Computed values

- Ca12Zn6Sn [Im-3]: DFT-r2SCAN unit cell volume 1135 Å³, number of atoms in the cell 38
- epsilon-Cu3Sn [Cmcm]: r²SCAN+D4 unit cell volume 1106 Å³, number of atoms in the cell 80
- Ni4GeSi3 [R3]: DFT-PBE unit cell volume (hexagonal axes) 287.7 Å³, number of formula units Z 3
- KHfO<sub>3</sub> [No. 12]: DFT-HSE06 unit cell volume 285.2 Å³, number of atoms in the cell 20
- Y<sub>4</sub>BiAsO<sub>4</sub> [No. 12]: DFT-PBEsol unit cell volume (Z = 2) 373.1 Å³, volume per atom 18.66 Å³
- monoclinic barium bismuthate [No. 12]: DFT-PBEsol unit cell volume (Z = 4) 330.1 Å³, volume per atom 16.51 Å³
- MoOSeCl<sub>7</sub> [No. 2]: r²SCAN+U+rVV10 unit cell volume 496.8 Å³, number of formula units Z 2
- Mg<sub>3</sub>BeP<sub>2</sub>N<sub>6</sub> [No. 1]: DFT-PBEsol unit cell volume 120.5 Å³, number of formula units Z 1
- scandia [No. 167]: MACE-MPA-0 (machine-learned potential) unit cell volume (hexagonal axes, 30 atoms) 358.6 Å³, volume per atom 11.95 Å³
- BaAgZnO<sub>3</sub> [No. 12]: DFT-r2SCAN unit cell volume 360.2 Å³, number of atoms in the cell 24
- CuZn<sub>2</sub>AlTe<sub>4</sub> [No. 5]: DFT-r2SCAN unit cell volume 447.7 Å³, number of atoms in the cell 16, volume per atom 27.98 Å³
- KLi<sub>2</sub>P [No. 160]: DFT-PBEsol unit cell volume (hexagonal axes) 278.0 Å³, number of formula units Z 3
- Cs<sub>2</sub>O<sub>8</sub>IBr [No. 119]: DFT-r2SCAN unit cell volume (24 atoms) 507.4 Å³
- Sr<sub>2</sub>ZnBi<sub>2</sub> [No. 59]: r²SCAN+rVV10 unit cell volume (Z = 2) 332.2 Å³
- RbCd(NO<sub>2</sub>)<sub>3</sub> [No. 146]: DFT-PBE unit cell volume (hexagonal axes, Z = 3) 500.3 Å³
- SiGe [No. 194]: MS2 unit cell volume 70.37 Å³, number of atoms in the cell 4
- La<sub>3</sub>ScP<sub>4</sub> [No. 221]: DFT-PBEsol unit cell volume 198.6 Å³, number of atoms in the cell 8
- ZrRu<sub>3</sub>Si<sub>2</sub> [No. 191]: DFT-PBEsol unit cell volume 90.30 Å³, number of formula units Z 1
- Au<sub>2</sub>CdSiSe<sub>4</sub> [No. 121]: PET-OMAD-S (machine-learned potential) unit cell volume 396.5 Å³, number of formula units Z 2
- InTiCl<sub>3</sub> [No. 15]: r²SCAN+U+rVV10 unit cell volume (Z = 4) 508.6 Å³
- BaNi<sub>2</sub>P<sub>2</sub> [No. 139]: DFT-r2SCAN unit cell volume 183.5 Å³, number of atoms in the cell 10
- GaAlSe<sub>2</sub> [No. 15]: r²SCAN+rVV10 unit cell volume 1686 Å³, number of atoms in the cell 64
- Si<sub>5</sub>C<sub>3</sub> [No. 160]: r²SCAN+D3(BJ)-ATM unit cell volume (hexagonal axes, 24 atoms) 295.0 Å³, volume per atom 12.29 Å³
- LiNiNbO4 [P4322]: PBE+U unit cell volume (Z = 4) 314.4 Å³
- ruthenium monosilicide [No. 194]: DFT-PBE unit cell volume (Z = 2) 57.38 Å³, volume per atom 14.34 Å³
- Bi<sub>2</sub>O<sub>2</sub>ICl [No. 99]: r²SCAN+rVV10 unit cell volume 129.3 Å³, number of formula units Z 1
- YGaTe<sub>2</sub> [No. 38]: DFT-PBEsol unit cell volume 204.2 Å³, number of atoms in the cell 8, volume per atom 25.53 Å³
- RuAlO<sub>4</sub> [No. 14]: DFT-PBEsol (remark: doubtful) unit cell volume (Z = 2) 115.9 Å³, volume per atom 9.660 Å³
- CsVSe3 [C2221]: DFT-r2SCAN unit cell volume (Z = 4) 584.9 Å³
- Ga<sub>3</sub>PAs<sub>2</sub> [No. 186]: GFN1-xTB (tight binding) unit cell volume 281.4 Å³, number of formula units Z 2
- NaCl-type scandium arsenide: DFT-PBE unit cell volume 165.4 Å³, number of formula units Z 4
- ZrAl [No. 62]: HSE12s unit cell volume (8 atoms) 154.4 Å³